{"compound": "Mg4YLa", "space_group": "F-43m", "method": "DFT (r2SCAN)", "D(EF) [per eV per atom]": 0.99}
{"compound": "Ir2CrNa2S6", "space_group": "C2/m", "method": "DFT (r2SCAN)", "D(EF) [per eV per atom]": 0.46}
{"compound": "BaN2F", "space_group": "Pmmn", "method": "DFT (r2SCAN)", "D(EF) [per eV per atom]": 0.048}
{"compound": "WMoNiP3", "space_group": "C2/m", "method": "DFT (r2SCAN)", "D(EF) [per eV per atom]": 0.41}
{"compound": "Zn2Ag3Mg2", "space_group": "C2/m", "method": "DFT (r2SCAN)", "D(EF) [per eV per atom]": 0.27}
{"compound": "Bi4AuRh", "space_group": "P4/mmm", "method": "r2SCAN+rVV10", "D(EF) [per eV per atom]": 0.33}
{"compound": "AuMg2Sc", "space_group": "F-43m", "method": "DFT (r2SCAN)", "D(EF) [per eV per atom]": 0.42}
{"compound": "ZrCu2TeSeS", "space_group": "C2/m", "method": "DFT (r2SCAN)", "D(EF) [per eV per atom]": 0.045}
{"compound": "Y5PTe4", "space_group": "I4/mmm", "method": "r2SCAN+rVV10", "D(EF) [per eV per atom]": 0.40}
{"compound": "Ni2InSe3", "space_group": "P-3m1", "method": "DFT (r2SCAN)", "D(EF) [per eV per atom]": 0.31}
{"compound": "ScMnRu2", "space_group": "P4/mmm", "method": "DFT (r2SCAN)", "D(EF) [per eV per atom]": 0.69}
{"compound": "Li3Cu4F12", "space_group": "Im-3", "method": "DFT (r2SCAN)", "D(EF) [per eV per atom]": 0.26}